Computed values

Calculations on the point defect Mo_i in monoclinic HfO2 [P21/c] with HSE06 hybrid DFT (remark: further charges may be stable) yield a zero-phonon line for electron capture in charge state +3 of 2.92 eV, a Franck–Condon relaxation energy on electron trapping by the +3 charge state of 1.75 eV, a mean phonon energy Eph for capture of an electron by the +3 charge state of 47 meV, a classical activation energy for non-radiative electron capture by a centre of charge +3 of 0.20 eV, a PL peak position for radiative electron capture by the +3 charge state of 1.17 eV and a PL FWHM (300 K, electron capture, initial charge +3) of 0.79 eV.
Calculations on Ta3Ru3AgAl [Pmm2] with DFT (PBEsol) yield an E_form of -0.05 eV atom⁻¹.
With r2SCAN meta-GGA, we obtain for Hg(OH)F [P212121] a formation energy relative to the convex hull of 0.0 meV atom⁻¹, an E_coh per atom of 2.77 eV atom⁻¹, a crystal density of 7.69 g cm⁻³ and an energy of formation including the spin-orbit interaction of -1.129 eV atom⁻¹.
With r²SCAN+U, we obtain for KNi(SeO4)2 [P-1] a compression modulus of 34 GPa.
Calculations on Ga7As5Sb2 [R3m] with PET-OMAD-S+D3(BJ) (machine-learned potential) yield a compression modulus of 64 GPa.
With r2SCAN meta-GGA, we obtain for Ni5SiAs [P4/mmm] an elastic stiffness C11 of 288 GPa, an elastic stiffness C12 of 133 GPa, an elastic stiffness C13 of 181 GPa, an elastic stiffness C33 of 245 GPa, an elastic stiffness C44 of 107 GPa and an elastic stiffness C66 of 79.6 GPa.
Calculations on Y2PtAl8 [P4/mmm] with r2SCAN meta-GGA yield a PDOS(EF) of yttrium 4d orbitals per eV per atom of Y of 0.44, a PDOS(EF) of platinum 5d orbitals per eV per atom of Pt of 0.13 and a PDOS(EF) of aluminum 3p orbitals per eV per atom of Al of 0.19.
Calculations on SrAl2Br8 [P2/c] with r²SCAN+rVV10 yield a conduction-band effective mass of 0.44 m₀.
With r²SCAN shifted to the HSE06 gap, we obtain for PtGeAs [P21/c] a refractive index nb at 589 nm of 4.16, a refractive index along a* (λ = 589 nm) of 4.45 and a refractive index at 589 nm for light polarized along c of 4.85.
Calculations on Ba2MnPuSe5 [Cmc21] with r²SCAN+rVV10 yield a PDOS(EF) of barium 5d orbitals per eV per atom of Ba of 0.017, a PDOS(EF) of manganese 3d orbitals per eV per atom of Mn of 0.067, a PDOS(EF) of plutonium 6d orbitals per eV per atom of Pu of 0.013, a PDOS(EF) of plutonium 5f orbitals per eV per atom of Pu of 1.10 and a PDOS(EF) of selenium 4p orbitals per eV per atom of Se of 0.084.
Calculations on SrTeS3 [Pna21] with r²SCAN+rVV10 yield a nonpolar reference energy per atom above the polar state of 70.9 meV atom⁻¹.
Calculations on C32H37BrO5 [P1] with r²SCAN+rVV10 yield a density-of-states mass of conduction electrons of 8.7 m₀, an effective density of states in the conduction band at 300 K of 6.4e+20 cm⁻³, an energy offset of the second conduction band from the first of 0.05 eV, a hole mass of 33 m₀, a density of states effective mass of holes of 11 m₀ and a hole effective density of states (Nv) at 300 K of 9.2e+20 cm⁻³.
With r2SCAN meta-GGA, we obtain for Te substituting for Nb in ferroelectric LiNbO3 [R3c] (12.5% Te) (remark: doubtful) a net spin magnetic moment per cell of 0.408 μ_B and a maximum spin magnetic moment on a single atom of 0.063 μ_B.
Calculations on HfZrTa2V4Ge4 [I4mm] with rSCAN yield a calculated bandgap of 0.00 eV.
With r²SCAN+rVV10, quasi-harmonic to first order, we obtain for CuAu-I InAlAs2 an average linear thermal expansion coefficient from 300 to 1000 K calculated with r2SCAN of 5.3 10⁻⁶/K, a r2SCAN thermal pressure coefficient at 300 K of 0.96 MPa/K, a r2SCAN Grüneisen parameter γ at 300 K of 0.64 and a direction-averaged linear expansion coefficient αL(300 K) computed with the r2SCAN functional of 4.7 10⁻⁶/K.
Calculations on C17H16OS [P-1] with r²SCAN+SOC yield a r²SCAN bandgap including SOC of 3.48 eV.
Calculations on Sc6NiCu [I4/mmm] with r2SCAN meta-GGA yield a magnetic moment per atom of 0.00 μB per atom.
With r2SCAN meta-GGA, we obtain for FeRh5In4 [P4/mmm] a volume of 15.8 Å^3/atom.
With PET-OMAD-S (machine-learned potential), we obtain for the point defect Ga_Zn (site 1 of 2) in Ti12AgZn3 [P4/mmm] (1-in-6 replacement) a substitution energy E_sub of -0.91 eV.
Calculations on SnSiO3 [P2/c] with r2SCAN meta-GGA yield a conduction-band effective mass of 1.50 m₀.
With r2SCAN meta-GGA, we obtain for chalcopyrite MgGeAs2 a maximum thickness-shear electromechanical coupling coefficient k² of 0.1 %, a maximum clamped-film piezoelectric constant e31,f of 0.06 C/m2 and a largest piezoelectric energy harvesting (PEH) figure of merit of 0 GPa.
With r²SCAN+U, we obtain for Na2CuMnO4 [P2/m] a magnetic moment per atom of 0.00 μB per atom.
With PET-OMat-S (machine-learned potential), we obtain for AgCuSn [Imm2] a volume of 18.2 Å^3/atom.
With r2SCAN meta-GGA, we obtain for TaNbWMo3 [P21/m] a calculated electronic band gap Eg with SOC included of 0.00 eV.